At the r²SCAN level, V8GaC4 [No. 12] shows a volume of the conventional unit cell (Z = 2) of 289.4 Å³.